According to SevenNet-0 (machine-learned potential), In2BaO4 [P21/m, No. 11] has a cell volume V (Z = 2) of 229.1 Å³.
According to GGA-PBEsol, Al3InAsSb3 [P3m1, No. 156] has a cell volume V of 230.3 Å³ and a number of formula units Z of 1.
According to optB88-vdW, GaB2As3 [P3m1, No. 156] has a cell volume V (Z = 1) of 104.7 Å³.
According to HSE06+D3, Ge3H12GaN [R3m, No. 160] has a cell volume V (hexagonal axes, Z = 3) of 657.2 Å³ and a volume per atom of 12.89 Å³.
At the PBE+D3(BJ) level, W4S5Se3 [P3m1, No. 156] shows a cell volume V of 219.5 Å³ and a number of formula units Z of 1.
According to r²SCAN+rVV10, ReTiS3Se [R3m, No. 160] has a cell volume V (hexagonal axes, Z = 3) of 337.3 Å³.
At the PET-OMAD-S (machine-learned potential) level, wurtzite InN shows a cell volume V of 62.12 Å³, a number of atoms in the cell of 4 and a volume per atom of 15.53 Å³.
At the r2SCAN meta-GGA level, VCoCa6N6 [R3, No. 146] shows a cell volume V (hexagonal axes) of 651.8 Å³, a number of atoms in the cell of 42 and a volume per atom of 15.52 Å³.